Computed values

At the r²SCAN level, Ce2NpN4 (Pbam) shows a mean atoms-in-molecules (AIM) basin volume for Ce of 17.7 Å3, a mean atoms-in-molecules (AIM) basin volume for Np of 15.6 Å3 and a mean atoms-in-molecules (AIM) basin volume for N of 14.0 Å3.